Crystal & Symmetry & Theory & Remark & net spin moment [μB/atom] \\
\hline
Na2PaS3 & C2/m & DFT (r2SCAN) & - & 0.00 \\
YbSi$_{3}$ & I4/mmm & DFT (r2SCAN) & - & 0.00 \\
AgPdO2 & P2/m & DFT (r2SCAN) & - & 0.00 \\
Ni$_{2}$FeMg$_{5}$O$_{8}$ & P4/mmm & OFR2 & not the ground state & 0.50 \\